| compound | space group | functional | partial DOS of Ru 4d states at EF per eV and Ru atom | partial DOS of Si 3p states at EF per eV and Si atom |
|---|---|---|---|---|
| Ru5Si3 | P63/mcm | r2SCAN | 0.79 | 0.068 |